compound	symmetry	case	theory	remark	result
triclinic CsAg$_3$Br$_6$	P1	-	DFT-HSE06	-	calculated E$_g$^dir 0.23 eV; calculated band gap including spin-orbit coupling 0.00 eV
SrPdPtSn2	I-4m2	-	DFT-r2SCAN	-	reflectivity (450 nm) 34 %; reflectivity (550 nm) 49 %; reflectivity (633 nm) 56 %; reflectivity (650 nm) 58 %
Ba2HfPdO6	Fm-3m	-	HLE17	doubtful	hole conductivity effective mass (directional harmonic mean) 3.682 mₑ
monoclinic VSb$_2$Se$_4$	C2/m	-	r2SCAN+rVV10	-	V-projected ⟨ω$_{ph}$⟩ 190 1/cm; Sb-projected ⟨ω$_{ph}$⟩ 105 1/cm; Se-projected ⟨ω$_{ph}$⟩ 134 1/cm
α-Si$_3$N$_4$	-	vanadium-for-Si substitution, Wyckoff position 6c at (0.08, 0.51, 0), growth conditions giving the defect its lowest formation energy	r2SCAN with HSE06 band edges	-	formation energy at the VBM for charge state +1 -0.04 eV; formation energy at the VBM for charge state 0 1.77 eV; formation energy at the VBM for charge state -1 4.83 eV; formation energy at the VBM for charge state -2 10.57 eV; formation energy at the VBM for charge state -3 16.84 eV
orthorhombic Cs$_2$Cu$_2$TiTe$_4$	C222	-	r2SCAN+rVV10	-	G 17 GPa; Young's modulus (Y) 43 GPa
trigonal LaSiBO$_5$	P3$_1$	F-for-O substitution, at (0.55, 0.4, 0.67), Wyckoff 3a	r2SCAN with HSE06 band edges	further charges may be stable	zero-phonon line (ZPL) for hole capture at q = -1 4.52 eV; relaxation energy E$_{rel}$ (hole capture, initial charge -1) 1.77 eV; mean phonon energy E$_{ph}$ for capture of a hole by the -1 charge state 62 meV; lower bound on the HR factor for hole capture at charge -1 28.4; classical activation barrier to radiationless hole capture at a centre of charge -1 1.07 eV; vertical emission energy for radiative hole capture by the -1 state 2.75 eV
hexagonal Ti$_4$AlSiC$_2$	P$\bar{6}$m2	-	DFT-r2SCAN	-	unit-cell parameter a 3.051 Å; lattice parameter c 13.25 Å; density ρ 4.205 g/cm3; mean nearest-neighbour (NN) spacing 2.275 Å
BaPd2Ge	P63/mmc	(11-20) surface, 4.4 Å film	BLYP	-	calculated band gap 0.00 eV
cubic Cr$_2$Ru	Fd$\bar{3}$m	-	WC	-	near-Fermi-level density of states (DOS, window half-width ≈ 0.4 eV) 0.820 states/eV per atom
orthorhombic EuY$_2$O$_4$	Pnma	temperature: 300, grain: 20	Boltzmann equation in PET-OMat, on a structure that the potential relaxed and DFT didn't	-	MLIP-BTE fraction of phonon thermal conductivity arising from intermode tunneling at room temperature 13.81 %; MLIP-BTE ratio of four-phonon to total scattering for heat-conducting modes at room temperature 10.8 %; phonon MFP at 50% of cumulative κ$_L$ at room temperature from the Boltzmann transport equation with an MLIP 8.1 nm; 300 K lattice thermal conductivity (LTC) along a from the Peierls–Boltzmann equation using a machine-learned potential 1.79 W/mK; MLIP-BTE κ$_l$ ∥ b at room temperature 5.06 W/mK; c-axis κ$_{lat}$ at room temperature from Boltzmann transport with a machine-learned force field 1.94 W/mK
monoclinic I$_2$O$_5$	P2$_1$/c	-	DFT-HSE06	-	calculated band gap 4.03 eV